Simulation summary

Crystal & Symmetry & Method & Remark & Result \\
\hline
Ra$_2$La$_2$MgTi$_3$O$_{12}$ & #166 & DFT-r2SCAN & - & energy above hull (E$_{hull}$) 30 meV/atom; cohesive energy of the solid 6.43 eV atom⁻¹; density ρ 7.11 g/cc; SOC-corrected formation energy -3.398 eV atom⁻¹ \\
TbDy(PO$_4$)$_2$ & #119 & DFT-r2SCAN & 4f levels left out & energy above hull (E$_{hull}$) 0.0 meV/atom; density ρ 5.90 g/cc \\